CoGa$_{4}$ in Im$\bar{3}$m by DFT-r2SCAN => cell volume V 166.7 Å³, number of formula units Z 2
Sr$_{9}$Sb$_{2}$Te$_{6}$ in P$\bar{4}$m2 by r²SCAN+rVV10 => unit cell volume (Z = 1) 642.1 Å³
copper gallium sulfide in R$\bar{3}$m by LDA+U => cell volume V (hexagonal axes) 221.2 Å³, number of formula units Z 3
CeNiMg3Al in Cmcm by DFT-HSE06 (remark: doubtful: it relaxed to a cell whose proportions differ from the given one's by over 8%) => unit-cell volume 515.8 Å³, number of atoms in the cell 24